Computed values

As measured, BeSe (adamantine, F-43m) at ambient pressure has a band gap of 4.3 eV (300 K).
Task: estimate the GW (G0W0 from PBE) result for zinc-blende BeSe (at a pressure of 8 GPa).
Answer: theoretical band gap E_g 3.5 eV